crystal, space group, functional, net magnetization [Bohr magnetons per atom]
monoclinic FeCo3, P2/m, r²SCAN, 2.2